Calculated properties

When orthorhombic Ga2Te3 in Imm2 is calculated with DFT-HSE06, the unit cell volume (Z = 2) is 320.2 Å³ and the volume per atom is 32.02 Å³.
We ran MACE-MPA-0 (machine-learned potential) on cubic AsCl6Cs2Na in Fm-3m and found that its unit cell volume is 1221 Å³ and its number of formula units Z is 4.
We ran mBEEF on cubic CuNi in Pm-3m and found that its volume of the unit cell is 21.91 Å³, its number of formula units Z is 1 and its volume per atom is 10.96 Å³.
We ran PET-OMat-S (machine-learned potential) on orthorhombic PdPtRhZr in Pmmm and found that its unit cell volume (Z = 1) is 64.33 Å³.